DFT results

DFT (r2SCAN) gives La2PdAu3Sn4 (No. 115) a free-carrier plasma frequency of 4.27 eV, an rms electron group velocity at EF of 6.34 ×10⁵ m/s, a resistivity–mean free path product (ρλ) of 18.2 ×10⁻¹⁶ Ω m², a minimum plasma energy ħω_p of 3.33 eV, a highest plasma frequency ωp in any direction of 4.67 eV and a resistivity–mean free path product along the best axis of 15.1 ×10⁻¹⁶ Ω m².

DFT (r2SCAN) predicts that RhPdGe (No. 216) has a free-carrier plasma frequency of 5.90 eV, an rms electron group velocity at EF of 6.94 ×10⁵ m/s and a resistivity–mean free path product (ρλ) of 11.2 ×10⁻¹⁶ Ω m².

DFT (r2SCAN) predicts that Mg3Pd12Ag (No. 123) has a free-carrier plasma frequency of 5.20 eV, an rms electron group velocity at EF of 4.05 ×10⁵ m/s, a resistivity–mean free path product (ρλ) of 9.24 ×10⁻¹⁶ Ω m², a minimum plasma energy ħω_p of 5.03 eV, a highest plasma frequency ωp in any direction of 5.29 eV and a resistivity–mean free path product along the best axis of 9.01 ×10⁻¹⁶ Ω m².

DFT (r2SCAN) predicts that CoPdCu (No. 129) has a free-carrier plasma frequency of 5.57 eV, an rms electron group velocity at EF of 4.68 ×10⁵ m/s, a resistivity–mean free path product (ρλ) of 10.3 ×10⁻¹⁶ Ω m², a minimum plasma energy ħω_p of 5.56 eV, a highest plasma frequency ωp in any direction of 5.60 eV and a resistivity–mean free path product along the best axis of 9.75 ×10⁻¹⁶ Ω m².

r2SCAN+rVV10 predicts that La3Sb2P (Fddd) has a free-carrier plasma frequency of 1.01 eV, an rms electron group velocity at EF of 3.89 ×10⁵ m/s, a resistivity–mean free path product (ρλ) of 199 ×10⁻¹⁶ Ω m², a minimum plasma energy ħω_p of 0.98 eV, a highest plasma frequency ωp in any direction of 1.05 eV and a resistivity–mean free path product along the best axis of 188 ×10⁻¹⁶ Ω m².

DFT (r2SCAN) predicts that Hf4ON (P21/c) has a free-carrier plasma frequency of 3.16 eV, an rms electron group velocity at EF of 3.68 ×10⁵ m/s, a resistivity–mean free path product (ρλ) of 19.1 ×10⁻¹⁶ Ω m², a minimum plasma energy ħω_p of 2.46 eV, a highest plasma frequency ωp in any direction of 3.84 eV and a resistivity–mean free path product along the best axis of 13.6 ×10⁻¹⁶ Ω m².

DFT (r2SCAN) gives V6MnGe (Pm-3) a free-carrier plasma frequency of 3.12 eV, an rms electron group velocity at EF of 2.53 ×10⁵ m/s, a resistivity–mean free path product (ρλ) of 13.7 ×10⁻¹⁶ Ω m² and a current spin polarization of 27 %.

DFT (r2SCAN) predicts that NiRhIr6 (No. 123) has a free-carrier plasma frequency of 5.76 eV, an rms electron group velocity at EF of 4.55 ×10⁵ m/s, a resistivity–mean free path product (ρλ) of 7.26 ×10⁻¹⁶ Ω m², a minimum plasma energy ħω_p of 4.72 eV, a highest plasma frequency ωp in any direction of 6.22 eV and a resistivity–mean free path product along the best axis of 6.30 ×10⁻¹⁶ Ω m².

DFT (r2SCAN) gives Ti4AuZn3 (No. 51) a free-carrier plasma frequency of 2.88 eV, an rms electron group velocity at EF of 3.23 ×10⁵ m/s, a resistivity–mean free path product (ρλ) of 20.5 ×10⁻¹⁶ Ω m², a minimum plasma energy ħω_p of 2.34 eV, a highest plasma frequency ωp in any direction of 3.31 eV and a resistivity–mean free path product along the best axis of 16.5 ×10⁻¹⁶ Ω m².

DFT (r2SCAN) gives Y3Cu (No. 63) a free-carrier plasma frequency of 1.94 eV, an rms electron group velocity at EF of 2.28 ×10⁵ m/s, a resistivity–mean free path product (ρλ) of 32.6 ×10⁻¹⁶ Ω m², a minimum plasma energy ħω_p of 1.28 eV, a highest plasma frequency ωp in any direction of 2.55 eV and a resistivity–mean free path product along the best axis of 20.0 ×10⁻¹⁶ Ω m².

DFT (r2SCAN) gives Ca2Cu4InSn3 (P-4m2) a free-carrier plasma frequency of 5.64 eV, an rms electron group velocity at EF of 8.27 ×10⁵ m/s, a resistivity–mean free path product (ρλ) of 13.1 ×10⁻¹⁶ Ω m², a minimum plasma energy ħω_p of 5.33 eV, a highest plasma frequency ωp in any direction of 5.79 eV and a resistivity–mean free path product along the best axis of 12.0 ×10⁻¹⁶ Ω m².

DFT (r2SCAN) gives Y2Pd3Zn5 (No. 15) a free-carrier plasma frequency of 2.89 eV, an rms electron group velocity at EF of 3.88 ×10⁵ m/s, a resistivity–mean free path product (ρλ) of 24.5 ×10⁻¹⁶ Ω m², a minimum plasma energy ħω_p of 2.58 eV, a highest plasma frequency ωp in any direction of 3.33 eV and a resistivity–mean free path product along the best axis of 19.2 ×10⁻¹⁶ Ω m².

r2SCAN+rVV10 gives indium bismuthide (No. 186) a free-carrier plasma frequency of 0.43 eV, an rms electron group velocity at EF of 3.51 ×10⁵ m/s, a minimum plasma energy ħω_p of 0.22 eV, a highest plasma frequency ωp in any direction of 0.50 eV and a resistivity–mean free path product along the best axis of 891 ×10⁻¹⁶ Ω m².

DFT (r2SCAN) gives Y5Mg (Cm) a free-carrier plasma frequency of 1.38 eV, an rms electron group velocity at EF of 1.50 ×10⁵ m/s, a resistivity–mean free path product (ρλ) of 43.8 ×10⁻¹⁶ Ω m², a minimum plasma energy ħω_p of 1.07 eV, a highest plasma frequency ωp in any direction of 1.71 eV and a resistivity–mean free path product along the best axis of 32.5 ×10⁻¹⁶ Ω m².

DFT (r2SCAN) gives Pd5TlSb (No. 123) a free-carrier plasma frequency of 3.15 eV, an rms electron group velocity at EF of 6.26 ×10⁵ m/s, a resistivity–mean free path product (ρλ) of 33.8 ×10⁻¹⁶ Ω m², a minimum plasma energy ħω_p of 3.01 eV, a highest plasma frequency ωp in any direction of 3.39 eV and a resistivity–mean free path product along the best axis of 28.0 ×10⁻¹⁶ Ω m².

DFT (r2SCAN) predicts that CaYPd2Al4 (No. 38) has a free-carrier plasma frequency of 4.23 eV, an rms electron group velocity at EF of 5.38 ×10⁵ m/s, a resistivity–mean free path product (ρλ) of 15.8 ×10⁻¹⁶ Ω m², a minimum plasma energy ħω_p of 3.82 eV, a highest plasma frequency ωp in any direction of 4.83 eV and a resistivity–mean free path product along the best axis of 12.7 ×10⁻¹⁶ Ω m².

DFT (r2SCAN) predicts that La2MgSnC (No. 123) has a free-carrier plasma frequency of 1.68 eV, an rms electron group velocity at EF of 4.17 ×10⁵ m/s, a resistivity–mean free path product (ρλ) of 77.7 ×10⁻¹⁶ Ω m², a minimum plasma energy ħω_p of 1.64 eV, a highest plasma frequency ωp in any direction of 1.76 eV and a resistivity–mean free path product along the best axis of 75.2 ×10⁻¹⁶ Ω m².

DFT (r2SCAN) gives Fe12As5 (No. 155) a free-carrier plasma frequency of 1.52 eV, an rms electron group velocity at EF of 1.72 ×10⁵ m/s, a resistivity–mean free path product (ρλ) of 43.9 ×10⁻¹⁶ Ω m², a minimum plasma energy ħω_p of 1.24 eV, a highest plasma frequency ωp in any direction of 1.97 eV and a resistivity–mean free path product along the best axis of 29.5 ×10⁻¹⁶ Ω m².

r2SCAN+rVV10 predicts that La4Sb2PS (No. 10) has a free-carrier plasma frequency of 3.13 eV, an rms electron group velocity at EF of 6.28 ×10⁵ m/s, a resistivity–mean free path product (ρλ) of 31.6 ×10⁻¹⁶ Ω m², a minimum plasma energy ħω_p of 3.08 eV, a highest plasma frequency ωp in any direction of 3.18 eV and a resistivity–mean free path product along the best axis of 30.6 ×10⁻¹⁶ Ω m².

DFT (r2SCAN) predicts that LaNiPd2Ga4 (R-3m) has a free-carrier plasma frequency of 4.86 eV, an rms electron group velocity at EF of 5.78 ×10⁵ m/s, a resistivity–mean free path product (ρλ) of 13.0 ×10⁻¹⁶ Ω m², a minimum plasma energy ħω_p of 2.88 eV, a highest plasma frequency ωp in any direction of 5.59 eV and a resistivity–mean free path product along the best axis of 10.1 ×10⁻¹⁶ Ω m².

DFT (r2SCAN) predicts that GaAlBi (No. 2) has a free-carrier plasma frequency of 6.33 eV, an rms electron group velocity at EF of 9.80 ×10⁵ m/s, a resistivity–mean free path product (ρλ) of 13.2 ×10⁻¹⁶ Ω m², a minimum plasma energy ħω_p of 4.89 eV, a highest plasma frequency ωp in any direction of 7.93 eV and a resistivity–mean free path product along the best axis of 9.04 ×10⁻¹⁶ Ω m².

DFT (r2SCAN) predicts that scandium trialuminide (No. 139) has a free-carrier plasma frequency of 4.77 eV, an rms electron group velocity at EF of 6.00 ×10⁵ m/s, a resistivity–mean free path product (ρλ) of 13.6 ×10⁻¹⁶ Ω m², a minimum plasma energy ħω_p of 4.57 eV, a highest plasma frequency ωp in any direction of 4.87 eV and a resistivity–mean free path product along the best axis of 13.0 ×10⁻¹⁶ Ω m².

DFT (r2SCAN) predicts that TiNiB4 (P6/mmm) has a free-carrier plasma frequency of 2.23 eV, an rms electron group velocity at EF of 5.56 ×10⁵ m/s, a resistivity–mean free path product (ρλ) of 55.9 ×10⁻¹⁶ Ω m², a minimum plasma energy ħω_p of 2.14 eV, a highest plasma frequency ωp in any direction of 2.41 eV and a resistivity–mean free path product along the best axis of 49.4 ×10⁻¹⁶ Ω m².

DFT (r2SCAN) gives CeCu2Al5 (No. 71) a free-carrier plasma frequency of 3.75 eV, an rms electron group velocity at EF of 5.29 ×10⁵ m/s, a resistivity–mean free path product (ρλ) of 20.6 ×10⁻¹⁶ Ω m², a minimum plasma energy ħω_p of 3.36 eV, a highest plasma frequency ωp in any direction of 4.14 eV and a resistivity–mean free path product along the best axis of 17.6 ×10⁻¹⁶ Ω m².

DFT (r2SCAN) gives La3RhAg2 (No. 65) a free-carrier plasma frequency of 3.43 eV, an rms electron group velocity at EF of 3.66 ×10⁵ m/s, a resistivity–mean free path product (ρλ) of 16.4 ×10⁻¹⁶ Ω m², a minimum plasma energy ħω_p of 3.14 eV, a highest plasma frequency ωp in any direction of 3.92 eV and a resistivity–mean free path product along the best axis of 12.6 ×10⁻¹⁶ Ω m².

r2SCAN+rVV10 gives hexagonal barium zirconium selenide a free-carrier plasma frequency of 0.40 eV, an rms electron group velocity at EF of 2.17 ×10⁵ m/s, a resistivity–mean free path product (ρλ) of 741 ×10⁻¹⁶ Ω m², a minimum plasma energy ħω_p of 0.35 eV, a highest plasma frequency ωp in any direction of 0.42 eV and a resistivity–mean free path product along the best axis of 642 ×10⁻¹⁶ Ω m².

DFT (r2SCAN) gives Co4Rh3Ir2 (C2/m) a free-carrier plasma frequency of 4.64 eV, an rms electron group velocity at EF of 3.73 ×10⁵ m/s, a resistivity–mean free path product (ρλ) of 9.58 ×10⁻¹⁶ Ω m², a minimum plasma energy ħω_p of 2.82 eV, a highest plasma frequency ωp in any direction of 6.24 eV and a resistivity–mean free path product along the best axis of 5.72 ×10⁻¹⁶ Ω m².

r2SCAN+rVV10 predicts that ThBiSb (No. 129) has a free-carrier plasma frequency of 4.67 eV, an rms electron group velocity at EF of 9.21 ×10⁵ m/s, a resistivity–mean free path product (ρλ) of 22.4 ×10⁻¹⁶ Ω m², a minimum plasma energy ħω_p of 3.17 eV, a highest plasma frequency ωp in any direction of 5.26 eV and a resistivity–mean free path product along the best axis of 18.4 ×10⁻¹⁶ Ω m².

DFT (r2SCAN) gives MgNiPd2 (No. 123) a free-carrier plasma frequency of 3.30 eV, an rms electron group velocity at EF of 3.88 ×10⁵ m/s, a resistivity–mean free path product (ρλ) of 20.2 ×10⁻¹⁶ Ω m², a minimum plasma energy ħω_p of 3.26 eV, a highest plasma frequency ωp in any direction of 3.32 eV and a resistivity–mean free path product along the best axis of 20.0 ×10⁻¹⁶ Ω m².

DFT (r2SCAN) gives IrAgZn2 (No. 225) a free-carrier plasma frequency of 7.22 eV, an rms electron group velocity at EF of 9.47 ×10⁵ m/s and a resistivity–mean free path product (ρλ) of 9.35 ×10⁻¹⁶ Ω m².

DFT (r2SCAN) predicts that Ca2Pt2P (No. 15) has a free-carrier plasma frequency of 2.61 eV, an rms electron group velocity at EF of 3.46 ×10⁵ m/s, a resistivity–mean free path product (ρλ) of 28.2 ×10⁻¹⁶ Ω m², a minimum plasma energy ħω_p of 1.43 eV, a highest plasma frequency ωp in any direction of 3.84 eV and a resistivity–mean free path product along the best axis of 14.3 ×10⁻¹⁶ Ω m².

DFT (r2SCAN) predicts that NiZr2S4 (No. 227) has a free-carrier plasma frequency of 1.11 eV, an rms electron group velocity at EF of 2.16 ×10⁵ m/s and a resistivity–mean free path product (ρλ) of 91.9 ×10⁻¹⁶ Ω m².